NpIr2Si2 (P4/nmm), +2.25% uniaxial strain along [001], other dimensions held / MS-PBEl (remark: not the ground state) / density of states within about 0.2 eV of the Fermi level: 0.980 states/eV per atom / spin polarisation near the Fermi level: 50.90 % / largest spin moment on one atom: 3.452 μB / energy relative to the unstrained cell: 7.642 meV/atom / uniaxial stress, positive in tension: 6.585 GPa
IrPt<sub>2</sub> intermetallic (P-3m1) / r2SCAN / resistivity times mean free path, ρλ (in the basal plane): 4.467 10⁻¹⁶ Ω m² / resistivity times mean free path, ρλ (along c): 4.463 10⁻¹⁶ Ω m²
ML GaSe on a graphite electrode / r2SCAN+rVV10 / unrelaxed work of separation: 0.280 J/m² / spacing: 3.485 Å / work function of the contact: 4.315 eV / change of vacuum level on adding the sheet: 0.224 eV
Ba<sub>x</sub>Ca<sub>1−x</sub>WO<sub>4</sub> (x = 0.5) (C2/c), substitutionally disordered alloy / HSE06 / calculated band gap with spin-orbit coupling: 5.97 eV / calculated gap bowing: 0.09 eV
RbNp(SO<sub>4</sub>)<sub>2</sub> (P2<sub>1</sub>/c) / r2SCAN / net moment: 0.3 μB/atom
NiCo<sub>2</sub>Al<sub>3</sub> intermetallic (P4/mmm) / HSE12s / volume: 11 Å³/atom
Ca<sub>3</sub>Cu<sub>2</sub>O<sub>4</sub>I<sub>2</sub> (I4/mmm) / r2SCAN+rVV10 / energy of formation: -2.0 eV/atom
Ta<sub>2</sub>IrCo<sub>3</sub>Ni<sub>2</sub> intermetallic (Cmmm) / PBEsol+DMFT / largest lasting moment of a d shell in the paramagnet: 0.296 μB / largest instantaneous moment of a d shell: 1.448 μB / mass enhancement of the quasiparticles: 1.518